We ran r²SCAN on ordered Mg₀.₂₅Zn₀.₇₅Rh in R3̄m and found that its volume of the conventional unit cell (hexagonal axes) is 326.6 Å³ and its number of atoms in the cell is 24. We ran PET-OMAD-S (machine-learned potential) on copper germanium selenide (Cu₂GeSe₃) in Cc and found that its unit cell volume (Z = 4) is 506.9 Å³. When Bi₂O₂BrI in P4mm is calculated with r2SCAN+D3(BJ), the volume of the conventional unit cell is 137.0 Å³ and the number of formula units Z is 1. We ran r2SCAN+U on Sr2LaPuO6 in P21/c and found that its unit cell volume is 324.0 Å³ and its number of formula units Z is 2. We ran HSE on Bi₄MgO₉ in P2/c and found that its unit cell volume is 399.8 Å³ and its number of formula units Z is 2. When MoGeAs in P4/nmm is calculated with MS0, the volume of the conventional unit cell (Z = 2) is 95.40 Å³. When boron bismuthide (BBi) in P1̄ is calculated with r2SCAN+rVV10, the unit-cell volume (Z = 12) is 525.1 Å³. When Li₃V₂O₅ in P1̄ is calculated with r²SCAN, the unit cell volume is 169.0 Å³, the number of atoms in the cell is 20 and the volume per atom is 8.450 Å³.